Computed values

* IrGe in P2<sub>1</sub>3: r2SCAN unit cell volume (Z = 4) 116.7 Å³